First-principles data

Within PET-OMAD-S (machine-learned potential), silver indium disulfide in P-4m2, no. 115 is found to have a total energy with respect to the Pmn21-ordered phase of -62.07 meV atom⁻¹.